DFT results

We ran r2SCAN on a statistically disordered mixed crystal of Mg0.633Zn0.367SiAs2 (space group I-42d) and found that its E_mix is 8.8 meV per atom, its interaction parameter of mixing Ω_mix is 0.152 eV per shared site, its volumetric mass density is 3.98 g/cc and its departure of the cell volume from Vegard's law (positive if larger) is 0.1 %.

When a statistically disordered mixed crystal of NbTaFeP (Nb fraction 0.25) (space group Pnma) is calculated with r2SCAN, the E_mix is -0.6 meV per atom, the interaction parameter of mixing Ω_mix is -0.009 eV per shared site, the volumetric mass density is 10.91 g/cc and the departure of the cell volume from Vegard's law (positive if larger) is 0.0 %.

When a statistically disordered mixed crystal of V0.25Hf0.75B2 (space group P6/mmm) is calculated with r2SCAN, the E_mix is 54.8 meV per atom, the interaction parameter of mixing Ω_mix is 0.877 eV per shared site, the volumetric mass density is 9.89 g/cc and the departure of the cell volume from Vegard's law (positive if larger) is 1.0 %.

When a statistically disordered mixed crystal of NbTaAs (Nb fraction 0.75) (space group I4_1md) is calculated with r2SCAN, the E_mix is -1.1 meV per atom, the interaction parameter of mixing Ω_mix is -0.012 eV per shared site, the volumetric mass density is 9.00 g/cc and the departure of the cell volume from Vegard's law (positive if larger) is 0.0 %.